crystal & symmetry & case & functional & remark & result & experiment \\
\hline
TiRhPt intermetallic & Imm2, #44 & - & AM05 & - & ΔHf -0.68 eV per atom & - \\
Sr4Ta2O9 (strontium tantalum oxide) & P-3c1, #165 & T/K = 300 & r2SCAN & - & frequency ω at which the normalized cumulative κL reaches 50% 46 1/cm; frequency ω at which the normalized cumulative κL reaches 90% 174 1/cm & - \\
NaTaF6 (sodium tantalum fluoride) & Fm-3m, #225 & - & HSE06+BSE & - & lowest direct exciton binding energy 4.610 eV; energy of the lowest optically active exciton 4.793 eV; refractive index n at 589 nm with electron-hole interaction 1.447 & - \\
Nb2TaSiC4 & P3m1, #156 & pressurized to 4.5 GPa & PET-OMat-S (machine-learned potential) & - & lowest zone-centre optic mode frequency (negative when imaginary) 51.34 1/cm & - \\
Ca3Sc2ZrAs6 (calcium scandium zirconium arsenide) & C2/m, #12 & - & r2SCAN & - & zz component of the Sc electric-field-gradient tensor in its principal axis system -0.28 ×10²¹ V/m²; η of the EFG at Sc 0.07; unsigned quadrupole coupling constant (QCC) of Sc 1.48 MHz; highest pure quadrupole resonance frequency of scandium 0.316 MHz; zz component of the Zr electric-field-gradient tensor in its principal axis system -0.32 ×10²¹ V/m²; η of the EFG at Zr 0.16 & - \\
Na2TlCl5 & I4mm & - & LDA & - & average electron effective mass 0.37 m0 & - \\
Mg3CaGeN4 & Cm, #8 & Li(Ca), reservoirs: phases into which the host would decompose & r2SCAN with HSE06 band edges & further charges may be stable & E_f(q = 0, EF = E_VBM) 2.18 eV; E_f(q = -1, EF = E_VBM) 2.86 eV & - \\
Ba2CaNi3F12 & R-3m & - & r2SCAN+U & has imaginary modes; without LO-TO splitting & highest phonon wavenumber at q = 0 (without LO–TO splitting) 541 1/cm & - \\
antipolar orthorhombic HfO2 & - & - & r2SCAN & - & thermal pressure coefficient along the a axis at 300 K 4.0 MPa/K; thermal pressure slope ∂Pth/∂T along b at 300 K 4.0 MPa/K; compressive thermal stress along c per unit temperature rise in a fixed cell at 300 K 4.2 MPa/K & - \\
Ca2SiS4 & Pnma & - & r2SCAN & - & high-frequency dielectric constant 4.08; phonon contribution to the static permittivity 3.71; n 2.02; birefringence δ 0.067; below-bandgap Fresnel reflectance 0.114; αel 20.9 Å³ per formula unit & - \\
SnS2(0001) [P-3m1] on top of RbDyS2(10-14) [R-3m] & - & - & r2SCAN+rVV10 with HSE06 band edges & 4f levels left out & valence-band edge of SnS2 above that of RbDyS2 -1.62 eV; conduction-band edge of SnS2 above that of RbDyS2 -2.48 eV & - \\
Fe2NiRuP2 (iron nickel ruthenium phosphide) & Pmc21, #26 & - & r2SCAN & - & mean atomic volume 11.4 Å3/atom & - \\
TlGeS2 & Pnma, #62 & F(S), Wyckoff position 4c at (0.01, 0.25, 0.92) & r2SCAN+rVV10 with HSE06 band edges & - & (+/−) CTL above the VBM 1.22 eV; (+/−) CTL below the CBM 0.89 eV & - \\
Zn3CoFe8O16 (zinc cobalt iron oxide) & P-4m2, #115 & - & r2SCAN+U & without scattering by spins & r2SCAN+U phonon thermal conductivity in the a direction at 300 K from Boltzmann transport theory 19.77 W/m·K; lattice thermal conductivity along the b axis at 300 K (BTE, r2SCAN+U) 19.77 W/m·K; c-axis lattice thermal conductivity at 300 K from the Boltzmann transport equation with r2SCAN+U 19.70 W/m·K; largest principal value of the r2SCAN+U BTE lattice thermal conductivity tensor at 300 K 19.77 W/m·K; directionally averaged isotopically pure lattice thermal conductivity κ_lat at 300 K from the Boltzmann transport equation with r²SCAN+U 19.95 W/m·K & - \\
Fe5Ni6Ga intermetallic & Immm, #71 & - & r2SCAN & - & zz component of the Ga electric-field-gradient tensor in its principal axis system -0.58 ×10²¹ V/m²; η of the EFG at Ga 0.24; unsigned quadrupole coupling constant (QCC) of Ga 2.42 MHz; highest pure quadrupole resonance frequency of gallium 1.22 MHz & - \\
Ba6Sr8Ir intermetallic & R-3, #148 & - & r2SCAN & - & ρλ product along the least favorable axis 64.8 ×10⁻¹⁶ Ω m²; transport spin polarization Pt 12 % & - \\
Sr3Y2O6 (strontium yttrium oxide) & I4/mmm, #139 & electron carriers & HSE06 + SOC & - & Seebeck coefficient at 300 K and a carrier concentration of 1e+18 cm⁻³ -377 μV K⁻¹; Seebeck coefficient at 300 K and a carrier concentration of 1e+19 cm⁻³ -188 μV K⁻¹; Seebeck coefficient at 300 K and a carrier concentration of 1e+20 cm⁻³ -56 μV K⁻¹ & - \\
MnNi2 intermetallic & Pnma, #62 & - & PBEsol+DMFT & - & largest lasting magnetic moment of any d shell in the paramagnetic regime 3.163 μB; highest instantaneous on-site magnetic moment of the d electrons 3.413 μB & - \\
Ba2Pd5As4 (barium palladium arsenide) & Fmmm, #69 & - & r2SCAN & - & ε2 at 3 eV excluding the intraband (Drude) term 7.8; ε2 at 5 eV excluding the intraband (Drude) term 7.0 & - \\
Zn2GeF6 & P-31m, #162 & mobile holes (h⁺) & r2SCAN + SOC & - & maximum PF/τ at 300 K 8.8 ×10¹⁰ W/(m K² s); maximum PF/τ at 600 K 26 ×10¹⁰ W/(m K² s); maximum PF/τ at 900 K 42 ×10¹⁰ W/(m K² s) & - \\
LaNiAl11 & C2/m & - & r2SCAN & - & ε2 at 0.5 eV excluding the intraband (Drude) term 168; ε2 at 0.75 eV excluding the intraband (Drude) term 110; ε2 at 1 eV excluding the intraband (Drude) term 82; ε2 at 1.25 eV excluding the intraband (Drude) term 60; ε2 at 1.5 eV excluding the intraband (Drude) term 43; ε2 at 2 eV excluding the intraband (Drude) term 27 & - \\
LiBeP (lithium beryllium phosphide) & P4/nmm, #129 & - & PET-OMAD-S (machine-learned potential) & - & direction-averaged lattice contribution to the thermal conductivity at 300 K 10.28 W/m·K; in-plane (⊥ c) lattice thermal conductivity at 300 K 12.57 W/m·K; lattice thermal conductivity κL along c at 300 K 5.705 W/m·K; lattice thermal conductivity (κxx + κyy + κzz)/3 at 300 K with one isotope per element 10.40 W/m·K & - \\
Hf6FeTe2 & P-62m & - & r2SCAN + SOC & - & magnetic anisotropy constant K 0.19 MJ/m³; magneto-crystalline anisotropy energy E_MCA 0.22 meV per magnetic atom & - \\
ordered InSe0.25S0.75 & Cc, #9 & - & DD-RSH-CAM with spin-orbit coupling & - & calculated smallest vertical gap relative to the band gap Eg, both from DD-RSH-CAM 0.12 eV & - \\
Lu2S3 & R-3 & - & PBEsol & - & calculated bandgap 2.04 eV & Lu2S3 (corundum, R-3c): band gap 3.18 eV \\
MgPt3Ga3 intermetallic & R-3, #148 & - & r2SCAN & - & mean net atomic charge of Mg from Bader analysis 1.63 e; mean net atomic charge of Pt from Bader analysis -1.17 e; mean net atomic charge of Ga from Bader analysis 0.62 e & - \\
La3AgO6 (lanthanum silver oxide) & P2/m, #10 & - & r2SCAN + SOC & The undoped crystal's own electrons and holes change the coefficient by 10 μV/K or more up to 10¹⁸ per cm³ at 900 K, and the second set's often at heavier doping and lower temperature too. Those values hang on the gap, and on giving electrons and holes the same relaxation time. r2SCAN usually makes a gap too narrow. HSE06 gives these bands a gap of 2.47 eV & thermopower S (undoped, best-conducting direction, 900 K) -671 μV K⁻¹; intrinsic Seebeck coefficient along the second most conductive axis at 900 K -164 μV K⁻¹; thermopower S at 900 K (undoped, direction of third-highest electrical conductivity) 683 μV K⁻¹ & - \\
Al2Sr5Si2N8 & Pbcn, #60 & - & HSE06 & - & calculated bandgap 3.72 eV & - \\
IrAsTe & Pmn21, #31 & (100) biaxial strain, ε = +2% & SevenNet-0 (machine-learned potential) & - & elastic strain energy 6.838 meV atom⁻¹; direction-averaged in-plane stress σip (positive for tension) 2.514 GPa & - \\
BaYAu2 intermetallic & P4/mmm, #123 & - & AM05 & - & average Fermi velocity 4.689 10⁵ m/s & - \\
orthorhombic Mo2C & - & - & HSE06+D3 & - & ΔHf -0.13 eV per atom & formation enthalpy -52.3 kJ/mol (orthorhombic, 298 K) \\
ZnWN2 (zinc tungsten nitride) & P63/mmc, #194 & N(W) & r2SCAN with HSE06 band edges & - & zero-phonon line for electron capture in charge state -2 0.51 eV; lattice relaxation energy for electron capture by the -2 charge state 0.26 eV; mean phonon energy of the q → q − 1 electron-capture transition with q = -2 54 meV; lower limit on the Huang–Rhys factor for electron capture by a center of charge -2 4.7; classical barrier for nonradiative electron capture in the -2 charge state 0.06 eV & - \\